Q: What does r2SCAN meta-GGA give for AlAu₄Sc₂Ca [R-3m]?
A: The R at λ = 450 nm is 48 %, the R at λ = 550 nm is 59 %, the R at λ = 633 nm is 62 % and the R at λ = 650 nm is 62 %.

Q: What does r²SCAN+rVV10 give for SbSe [C2/m]?
A: The R at λ = 450 nm is 45 %, the R at λ = 550 nm is 43 %, the R at λ = 633 nm is 41 % and the R at λ = 650 nm is 40 %.

Q: What does r2SCAN meta-GGA give for AlPtScLi [F-43m]?
A: The R at λ = 450 nm is 49 %, the R at λ = 550 nm is 52 %, the R at λ = 633 nm is 36 % and the R at λ = 650 nm is 33 %.

Q: What does r2SCAN meta-GGA give for Pt₂Tm [Fd-3m]?
A: The R at λ = 450 nm is 67 %, the R at λ = 550 nm is 61 %, the R at λ = 633 nm is 47 % and the R at λ = 650 nm is 46 %.

Q: What does r2SCAN meta-GGA give for CaRh2P2 [I4/mmm]?
A: The R at λ = 450 nm is 42 %, the R at λ = 550 nm is 48 %, the R at λ = 633 nm is 53 % and the R at λ = 650 nm is 54 %.

Task: estimate the r2SCAN meta-GGA result for Ag₅Mg₁₂La₂ [R-3m].
Answer: R at λ = 450 nm 54 %, R at λ = 550 nm 65 %, R at λ = 633 nm 70 % and R at λ = 650 nm 70 %

Task: estimate the r2SCAN meta-GGA result for GdPt2Si2 [P4/nmm].
Answer: R at λ = 450 nm 38 %, R at λ = 550 nm 46 %, R at λ = 633 nm 49 % and R at λ = 650 nm 50 %

Task: estimate the r2SCAN meta-GGA result for Zn₂RhLa₂ [C2/m].
Answer: R at λ = 450 nm 50 %, R at λ = 550 nm 49 %, R at λ = 633 nm 59 % and R at λ = 650 nm 60 %

Q: What does r2SCAN meta-GGA give for SnZn₂Mg₈ [C2/m]?
A: The R at λ = 450 nm is 81 %, the R at λ = 550 nm is 79 %, the R at λ = 633 nm is 78 % and the R at λ = 650 nm is 78 %.

Q: What does r2SCAN meta-GGA give for ZnY₂Ca [P4/mmm]?
A: The R at λ = 450 nm is 48 %, the R at λ = 550 nm is 63 %, the R at λ = 633 nm is 61 % and the R at λ = 650 nm is 61 %.

Task: estimate the r2SCAN meta-GGA result for Ga₄Pd₃MgSr₂ [P-4m2].
Answer: R at λ = 450 nm 60 %, R at λ = 550 nm 70 %, R at λ = 633 nm 74 % and R at λ = 650 nm 74 %

Task: estimate the r2SCAN meta-GGA result for ZnPtNiCa₂ [Imm2].
Answer: R at λ = 450 nm 43 %, R at λ = 550 nm 50 %, R at λ = 633 nm 55 % and R at λ = 650 nm 56 %

Q: What does r2SCAN meta-GGA give for Au₅Y₄La [P4/mmm]?
A: The R at λ = 450 nm is 35 %, the R at λ = 550 nm is 47 %, the R at λ = 633 nm is 53 % and the R at λ = 650 nm is 54 %.

Task: estimate the r2SCAN meta-GGA result for AgHf₂Sc [Pmma].
Answer: R at λ = 450 nm 52 %, R at λ = 550 nm 54 %, R at λ = 633 nm 54 % and R at λ = 650 nm 54 %

Task: estimate the r2SCAN meta-GGA result for ZnRh₂Co [Fm-3m].
Answer: R at λ = 450 nm 61 %, R at λ = 550 nm 63 %, R at λ = 633 nm 67 % and R at λ = 650 nm 66 %

Q: What does r²SCAN+rVV10 give for PdNb₂Se₄S₂ [C2/m]?
A: The R at λ = 450 nm is 39 %, the R at λ = 550 nm is 38 %, the R at λ = 633 nm is 38 % and the R at λ = 650 nm is 37 %.

Task: estimate the r2SCAN meta-GGA result for Pt₂NiCr [P4/mmm].
Answer: R at λ = 450 nm 64 %, R at λ = 550 nm 60 %, R at λ = 633 nm 54 % and R at λ = 650 nm 54 %

Q: What does r2SCAN meta-GGA give for Zn₁₀Ni₂La [Fmmm]?
A: The R at λ = 450 nm is 64 %, the R at λ = 550 nm is 63 %, the R at λ = 633 nm is 62 % and the R at λ = 650 nm is 62 %.

Task: estimate the r2SCAN meta-GGA result for Ga₄Ag₇Ca₃ [C2/m].
Answer: R at λ = 450 nm 65 %, R at λ = 550 nm 69 %, R at λ = 633 nm 71 % and R at λ = 650 nm 71 %

Task: estimate the r2SCAN meta-GGA result for AuRhSc [P6₃/mmc].
Answer: R at λ = 450 nm 55 %, R at λ = 550 nm 56 %, R at λ = 633 nm 58 % and R at λ = 650 nm 58 %

Q: What does r2SCAN meta-GGA give for Zr2Rh5GaB2 [P4/mbm]?
A: The R at λ = 450 nm is 45 %, the R at λ = 550 nm is 51 %, the R at λ = 633 nm is 53 % and the R at λ = 650 nm is 54 %.

Task: estimate the r2SCAN meta-GGA result for TaZrSb [I4/mmm].
Answer: R at λ = 450 nm 49 %, R at λ = 550 nm 53 %, R at λ = 633 nm 55 % and R at λ = 650 nm 54 %

Q: What does r2SCAN meta-GGA give for CuNi₄La [Cmmm]?
A: The R at λ = 450 nm is 57 %, the R at λ = 550 nm is 61 %, the R at λ = 633 nm is 62 % and the R at λ = 650 nm is 62 %.

Task: estimate the r2SCAN meta-GGA result for SnPtMg [Pnma].
Answer: R at λ = 450 nm 51 %, R at λ = 550 nm 50 %, R at λ = 633 nm 55 % and R at λ = 650 nm 57 %